Task: estimate the DFT-r2SCAN result for marcasite-type RuP2.
Answer: me* 0.72 mₑ

Q: What does DFT-r2SCAN give for Am2(CO3)2(C2O4)·2H2O (Amm2, #38)?
A: The me* is 9.10 mₑ.

Q: What does r2SCAN+rVV10 give for Cs2CaHg2Se4 (C2/m)?
A: The me* is 0.27 mₑ.

Q: What does DFT-PBEsol give for ZnTiF6 (Fm-3m) (remark: doubtful)?
A: The me* is 6.49 mₑ.

Q: What does r2SCAN+rVV10 give for C6H5O7PSSn2 (P-1, #2)?
A: The me* is 3.70 mₑ.

Q: What does DFT-r2SCAN give for Ba2SrY2Cu2PtO10 (C2/m, #12)?
A: The me* is 18.00 mₑ.

Task: estimate the DFT-r2SCAN result for YScIrO6 (P-31c, #163).
Answer: me* 1.40 mₑ

Task: estimate the DFT-r2SCAN result for Na2LiIrH6 (P-3m1, #164).
Answer: me* 0.60 mₑ

Q: What does DFT-r2SCAN give for CdSnGeZnS4 (Pm)?
A: The me* is 0.57 mₑ.

Task: estimate the r2SCAN+rVV10 result for C12H16FeN2O8 (P-1, #2).
Answer: me* 5.20 mₑ

Task: estimate the rVV10 result for C16H22N2O4S (P1, #1) (pressure: 2 GPa).
Answer: me* 1.01 mₑ

Q: What does DFT (LDA) give for K4SSe (C2/m, #12)?
A: The me* is 0.25 mₑ.

Task: estimate the TASK result for Cs2LiYI6 (Fm-3m) (remark: doubtful).
Answer: me* 1.23 mₑ

Task: estimate the r2SCAN+U result for BaMn2(PO4)2 (R-3, #148).
Answer: me* 0.49 mₑ

Q: What does r2SCAN+rVV10 give for CsCuPuSe3 (Cmcm, #63)?
A: The me* is 9.80 mₑ.

Task: estimate the r2SCAN+rVV10 result for TlAg3HfTe4 (P-43m, #215).
Answer: me* 0.71 mₑ